Computed values

compound & functional & remark & result \\
\hline
a-Ga$_{30}$Ge$_{10}$Te$_{44}$Se$_{16}$ & r2SCAN+rVV10 & a learned potential made the glass; this method failed its lab check; its conductivities tend to be low & Allen-Feldman thermal conductivity (100 K) 0.148 W/(m K); Allen-Feldman thermal conductivity (150 K) 0.156 W/(m K); Allen-Feldman thermal conductivity (200 K) 0.160 W/(m K); Allen-Feldman thermal conductivity (250 K) 0.162 W/(m K); Allen-Feldman thermal conductivity (400 K) 0.164 W/(m K); Allen-Feldman thermal conductivity (500 K) 0.164 W/(m K) \\
a-Si$_{0.67}$Ca$_{0.33}$O$_{1.256}$N$_{0.276}$ & r2SCAN+rVV10 & a learned potential made the glass; this method failed its lab check; its conductivities tend to be low & Allen-Feldman thermal conductivity (600 K) 1.04 W/(m K) \\